Simulation summary

According to r2SCAN, rhombohedral SnGa6In8 (R-3) has a Fermi-level DOS projected onto In 5s orbitals (per eV per In atom) of 0.12, a Fermi-level DOS projected onto In 5p orbitals (per eV per In atom) of 0.32, a Fermi-level DOS projected onto Ga 4s orbitals (per eV per Ga atom) of 0.11, a Fermi-level DOS projected onto Ga 4p orbitals (per eV per Ga atom) of 0.31, a Fermi-level DOS projected onto Sn 5s orbitals (per eV per Sn atom) of 0.086 and a Fermi-level DOS projected onto Sn 5p orbitals (per eV per Sn atom) of 0.42.
At the r2SCAN level, Zr3NiAu2Zn3 (P-62m) shows a Fermi-level DOS projected onto Zr 4d orbitals (per eV per Zr atom) of 1.41, a Fermi-level DOS projected onto Ni 3d orbitals (per eV per Ni atom) of 0.60, a Fermi-level DOS projected onto Au 5d orbitals (per eV per Au atom) of 0.12 and a Fermi-level DOS projected onto Zn 3d orbitals (per eV per Zn atom) of 0.016.